DFT (r2SCAN) predicts that Rh₅CoV₂ [Pbam, orthorhombic] has a shortest V–Rh bond length of 2.56 Å and a shortest Co–Rh bond length of 2.58 Å. DFT (r2SCAN) gives MoTi₂Sc [P4/mmm, tetragonal] a shortest Ti–Mo bond length of 2.70 Å and a shortest Sc–Ti bond length of 3.10 Å.